## tetragonal Mo2B(001) surface (space group I4/mcm, No. 140), terminated by 2 Mo, with B beneath and, on the other side, B-terminated, with 2 Mo beneath
r2SCAN results
mean surface energy: 3.04 J/m²
mean tensile surface stress averaged over directions: 1.6 N/m